Calculated properties

Crystal; Space group; Case; Functional; Remark; Result
KCu2VSe4; Ama2; -; r²SCAN shifted to the HSE06 gap; -; "refractive index in the long-wavelength limit 2.64; ε∞ 6.96; RI at 589 nm 3.28; static electronic birefringence 0.114; birefringence at 589 nm 0.086; lowest photon energy with direct absorption coefficient α_dir ≥ 1 μm⁻¹ 1.87 eV"
double perovskite Sr2NdBiO6(001) slab; -; O termination above 2 Sr, from the bulk band edges; HSE; 4f levels left out; CBM depth below vacuum 1.86 eV
AgI; F-43m; holes; HSE06 with spin–orbit coupling; -; "Seebeck coefficient S at T = 900 K and doping concentration 1e+18 cm⁻³ 654 μV K⁻¹; Seebeck coefficient S at T = 900 K and doping concentration 1e+19 cm⁻³ 456 μV K⁻¹; Seebeck coefficient S at T = 900 K and doping concentration 1e+20 cm⁻³ 263 μV K⁻¹; Seebeck coefficient S at T = 900 K and doping concentration 1e+21 cm⁻³ 106 μV K⁻¹"
CsAuCl3(112)/ZnTe(110); -; -; r²SCAN+rVV10; -; "work of separation per unit area 0.423 J m⁻²; closest atomic contact across the interface 2.25 Å; interfacial dipole 0.123 eV"
K2NiF4-type barium orthoplumbate; -; -; the study of doping limits (r²SCAN+rVV10, against HSE06's band edges); -; "p-type doping limit above the VBM 0.86 eV; CBM energy minus n-type Fermi-level pinning energy -0.67 eV"
orthorhombic Ca3Rh8B6; Fmmm; negative charge carriers (e⁻); r²SCAN with spin–orbit coupling; The undoped crystal's own electrons and holes change the coefficient by 10 μV/K or more up to 10²¹ per cm³ at 300 K, up to 10²¹ at 600 K and up to 10²¹ at 900 K, and the second set's often at heavier doping and lower temperature too. Those values, of which some even have their sign reversed, hang on the overlap, and on giving electrons and holes the same relaxation time. r2SCAN can close a real gap; "Seebeck coefficient S at T = 300 K and doping concentration 1e+18 cm⁻³ 0 μV K⁻¹; Seebeck coefficient S at T = 300 K and doping concentration 1e+19 cm⁻³ 0 μV K⁻¹; Seebeck coefficient S at T = 300 K and doping concentration 1e+20 cm⁻³ 0 μV K⁻¹; Seebeck coefficient S at T = 300 K and doping concentration 1e+21 cm⁻³ 1 μV K⁻¹"
Fe2MnGe; Fm-3m; -; r²SCAN; -; DOS at the Fermi level 0.58 per eV per atom
tetragonal Cu4Si; I4/m; -; r²SCAN; -; "L* 77; CIE 1976 a* coordinate 11; CIELAB b* 1; C*ab 11"
Rb4Au3Br; Im-3m; temperature: 300, carriers: holes, doping: 19; r²SCAN; -; "effective POP energy 12 meV; longitudinal modulus M passed to AMSET 29 GPa"
In(101)–KMgF3(110) interface; -; -; r²SCAN+rVV10 with HSE06 band edges; -; n-SBH 3.00 eV
PdNiAgSn; I-4m2; on the lattice of PdNiCuSn; HSE; -; "electronic density of states near the Fermi level (within about 0.2 eV) 0.318 states/eV per atom; spin polarisation of the electronic states near the Fermi level 17.66 %; maximum local spin moment 0.096 μ_B"
CuGaSe2(110)/AlAs(110) heterojunction; -; -; r²SCAN+rVV10 with HSE06 band edges; -; "VBO (CuGaSe2 relative to AlAs) 0.199 eV; CBO (CuGaSe2 relative to AlAs) -0.417 eV"
tetragonal LaNiBC; P4/nmm; -; r²SCAN; -; cell volume per atom 13.9 Å³ per atom
hexagonal Sc2(HPO3)3; P6_3/m; -; r²SCAN; -; bulk modulus B 16.4 GPa
Sc2W3O12; Pbcn; -; r²SCAN; -; "band center of the strongest IR absorption 830 1/cm; highest infrared intensity among the vibrational modes 2648 km/mol; summed IR intensity ΣI_IR 17971 km/mol; max. polar LO freq. 1023 1/cm"
tetragonal Ta4Co5As5; I-4; phosphorus dopant on an arsenic site (P_As), at (0.09, 0.21, 0.75), Wyckoff 8g, synthesis conditions most conducive to this defect; r²SCAN with HSE06 band edges; -; "defect formation energy of the +2 charge state for EF at the valence band edge -0.30 eV; defect formation energy of the +1 charge state for EF at the valence band edge -0.16 eV; defect formation energy of the 0 charge state for EF at the valence band edge 0.58 eV"